a-Si–B–C–N (20 at.% Si, 20 at.% B, 45 at.% C and 15 at.% N, 2.854 g/cc); DFT (r2SCAN) (remark: a learned potential made the glass); ε_s 11.3
amorphous Ti42Ta30Ge28 oxide; DFT (r2SCAN) (remark: a learned potential made the glass); ε_s 17.794
a-Hf0.92Al0.08O1.96; DFT (r2SCAN) (remark: a learned potential made the glass); ε_s 19.106
amorphous Ti58Hf42 oxide; DFT (r2SCAN) (remark: a learned potential made the glass); ε_s 27.386
a-Hf0.52Al0.36Si0.12O1.82; DFT (r2SCAN) (remark: a learned potential made the glass); ε_s 12.921
amorphous Si28Se72; DFT (r2SCAN) (remark: a learned potential made the glass); ε_s 6.069